| crystal | space group | theory | real part of the relative permittivity at 633 nm | imaginary permittivity ε″ at 633 nm |
|---|---|---|---|---|
| SrPt₂Ga | R3̄m, #166 | r2SCAN | -5.9 | 13 |